Calculated properties

Ba3Pb5Si4O16 (space group Pm) by PBEsol -> cell volume (28 atoms) 442.2 Å³
CsLa4Ni9ZnGe10 (space group Cc) by r2SCAN -> cell volume V (Z = 4) 1890 Å³
Bi2CoTcO6 (space group C2/c) by r2SCAN+U -> cell volume 510.8 Å³, number of formula units Z 4
RbInC2O6 (space group R-3) by LDA -> unit cell volume (hexagonal axes, Z = 3) 406.0 Å³